DFT results

DFT-r2SCAN run on orthorhombic KNpRhS3 (Cmcm, #63) finished: hole effective mass along the c axis = 2.2 m0, m_h* (∥ a) = 2.9 m0, m_h* along b = 16 m0